SrZn2O3 (space group Cmc2_1, #36) | a learned potential, harmonic, at constant volume, without any electrons' part, on a structure that the potential relaxed and DFT didn't | harmonic heat capacity at 298 K by a learned potential: 122.4 J/(mol K)